Simulation summary

tungsten tetraboride (WB4) (space group P6_3/mmc, #194) / DFT-r2SCAN / volumetric mass density 9.13 g/cm3 / energy relative to competing phases 8 meV per atom / E_coh per atom 6.79 eV atom⁻¹ / electronic DOS g(EF) 0.09 per eV per atom
SrVHO2 (space group P4/mmm) / r2SCAN+rVV10 / volumetric mass density 5.09 g/cm3 / E_coh per atom 5.32 eV atom⁻¹
Ru4CuGa3 (space group Im-3m) / DFT-PBE / volumetric mass density 10.30 g/cm3 / energy relative to competing phases 97 meV per atom / E_coh per atom 4.92 eV atom⁻¹ / electronic DOS g(EF) 0.99 per eV per atom
Mn2Ni4GaGe (space group R-3m) / DFT-r2SCAN / volumetric mass density 8.44 g/cm3 / energy relative to competing phases 12 meV per atom / E_coh per atom 4.31 eV atom⁻¹ / electronic DOS g(EF) 0.57 per eV per atom